Task: estimate the r2SCAN result for CaTaSbO$_6$ (P$\bar{3}$1c, No. 163).
Answer: mean on-site force constant Φ$_{ii}$ of Ca 97 N/m, mean on-site force constant Φ$_{ii}$ of Ta 495 N/m, mean on-site force constant Φ$_{ii}$ of Sb 603 N/m and mean on-site force constant Φ$_{ii}$ of O 230 N/m

Q: What does r2SCAN give for Ti$_3$SiO (Cmcm, No. 63)?
A: The mean on-site force constant Φ$_{ii}$ of Ti is 200 N/m, the mean on-site force constant Φ$_{ii}$ of Si is 206 N/m and the mean on-site force constant Φ$_{ii}$ of O is 185 N/m.

Q: What does r2SCAN give for NaCuO (I4/mmm)?
A: The mean on-site force constant Φ$_{ii}$ of Na is 60 N/m, the mean on-site force constant Φ$_{ii}$ of Cu is 194 N/m and the mean on-site force constant Φ$_{ii}$ of O is 207 N/m.

Q: What does r2SCAN give for RbCdPO$_4$ (P2$_1$/m, No. 11)?
A: The mean on-site force constant Φ$_{ii}$ of Rb is 39 N/m, the mean on-site force constant Φ$_{ii}$ of Cd is 135 N/m, the mean on-site force constant Φ$_{ii}$ of P is 960 N/m and the mean on-site force constant Φ$_{ii}$ of O is 302 N/m.

Task: estimate the r2SCAN result for CdAl$_4$P$_4$Se (R3m, No. 160).
Answer: mean on-site force constant Φ$_{ii}$ of Cd 107 N/m, mean on-site force constant Φ$_{ii}$ of Al 175 N/m, mean on-site force constant Φ$_{ii}$ of P 187 N/m and mean on-site force constant Φ$_{ii}$ of Se 140 N/m